Q: What does DFT-r2SCAN give for MgAg6Au5 [C2/m]?
A: The Ag 4d orbital occupancy per atom is 9.9, the occupied Ag 4d band center relative to the Fermi level is -4.81 eV, the Au 5d orbital occupancy per atom is 9.8 and the occupied Au 5d band center relative to the Fermi level is -4.46 eV.

Task: estimate the DFT-r2SCAN result for AgBi2Pd9 [P4/mmm, no. 123].
Answer: Bi 6p orbital occupancy per atom 2.9 and occupied Bi 6p band center relative to the Fermi level -4.52 eV

Q: What does DFT-r2SCAN give for F6KNaSn [P312, no. 149]?
A: The K 3p orbital occupancy per atom is 6.0, the DOS-weighted average of E − E_VBM over occupied K 3p states is -8.49 eV, the Sn 5s orbital occupancy per atom is 0.5, the DOS-weighted average of E − E_VBM over occupied Sn 5s states is -4.64 eV, the Sn 5p orbital occupancy per atom is 0.7 and the DOS-weighted average of E − E_VBM over occupied Sn 5p states is -2.39 eV.

Task: estimate the DFT-r2SCAN result for Ba3In2Ga4 [P3m1].
Answer: Ga 4s orbital occupancy per atom 1.2, occupied Ga 4s band center relative to the Fermi level -6.12 eV, Ga 4p orbital occupancy per atom 2.5 and occupied Ga 4p band center relative to the Fermi level -1.97 eV

Q: What does DFT-r2SCAN give for Pr4S22Y11 [C2/m, no. 12]?
A: The Pr 5d orbital occupancy per atom is 1.8, the Y 4d orbital occupancy per atom is 1.7, the S 3p orbital occupancy per atom is 4.8 and the occupied S 3p band center relative to the Fermi level is -3.89 eV.

Task: estimate the DFT-r2SCAN result for NaP2S6Tb [P-1, no. 2].
Answer: Tb 5d orbital occupancy per atom 1.7, P 3p orbital occupancy per atom 2.9, S 3p orbital occupancy per atom 4.6 and DOS-weighted average of E − E_VBM over occupied S 3p states -2.20 eV

Q: What does DFT-r2SCAN give for As4MoTi [Cm, no. 8]?
A: The Ti 3d orbital occupancy per atom is 3.0, the occupied Ti 3d band center relative to the Fermi level is -2.01 eV, the Mo 4d orbital occupancy per atom is 5.3, the occupied Mo 4d band center relative to the Fermi level is -2.98 eV, the As 4s orbital occupancy per atom is 1.6 and the occupied As 4s band center relative to the Fermi level is -11.18 eV.

Task: estimate the DFT-r2SCAN result for ClCrLuO4 [C2/m, no. 12].
Answer: Lu 5d orbital occupancy per atom 1.1, DOS-weighted average of E − E_VBM over occupied Lu 5d states -3.49 eV, Lu 4f orbital occupancy per atom 14, DOS-weighted average of E − E_VBM over occupied Lu 4f states -2.89 eV, Cr 3d orbital occupancy per atom 3.9 and DOS-weighted average of E − E_VBM over occupied Cr 3d states -4.90 eV

Q: What does DFT-r2SCAN give for BGa3Ge3H4Na4O12 sodalite?
A: The Ga 4s orbital occupancy per atom is 0.5, the DOS-weighted average of E − E_VBM over occupied Ga 4s states is -5.20 eV, the Ga 4p orbital occupancy per atom is 0.8, the DOS-weighted average of E − E_VBM over occupied Ga 4p states is -2.77 eV, the Ge 4s orbital occupancy per atom is 0.5 and the DOS-weighted average of E − E_VBM over occupied Ge 4s states is -6.35 eV.

Task: estimate the r²SCAN+U result for Cs4O12PaU3 [Im-3m, no. 229].
Answer: U 6d orbital occupancy per atom 1.6, DOS-weighted average of E − E_VBM over occupied U 6d states -3.42 eV, U 5f orbital occupancy per atom 2.5, DOS-weighted average of E − E_VBM over occupied U 5f states -1.27 eV, O 2p orbital occupancy per atom 4.7 and DOS-weighted average of E − E_VBM over occupied O 2p states -2.24 eV

Q: What does r²SCAN+U give for BaO6Ti4 [Pmm2, no. 25]?
A: The Ba 5p orbital occupancy per atom is 5.9, the DOS-weighted average of E − E_VBM over occupied Ba 5p states is -12.91 eV, the Ti 3d orbital occupancy per atom is 2.3, the DOS-weighted average of E − E_VBM over occupied Ti 3d states is -3.25 eV, the O 2p orbital occupancy per atom is 5.0 and the DOS-weighted average of E − E_VBM over occupied O 2p states is -4.99 eV.

Q: What does DFT-r2SCAN give for La3P4Pt4 [Immm, no. 71]?
A: The P 3p orbital occupancy per atom is 3.6 and the occupied P 3p band center relative to the Fermi level is -4.51 eV.